Calculated properties

Task: estimate the r2SCAN result for PtAuIn [Pmc21].
Answer: plasma frequency 5.84 eV, rms Fermi velocity 9.44 ×10⁵ m/s, resistivity times mean free path 14.5 ×10⁻¹⁶ Ω m², lowest plasma frequency 4.62 eV, highest plasma frequency 6.54 eV and resistivity times mean free path along best axis 11.5 ×10⁻¹⁶ Ω m²

Task: estimate the r2SCAN result for orthorhombic MgNiSn₂ [Cmcm].
Answer: plasma frequency 4.99 eV, rms Fermi velocity 7.09 ×10⁵ m/s, resistivity times mean free path 15.4 ×10⁻¹⁶ Ω m², lowest plasma frequency 4.57 eV, highest plasma frequency 5.24 eV and resistivity times mean free path along best axis 14.3 ×10⁻¹⁶ Ω m²